formula & symmetry & method & ΔE_hull [meV per atom] & ρ [g/cm3] \\
\hline
Li2FePuO6 & R3 & r2SCAN+U & 79 & 6.38 \\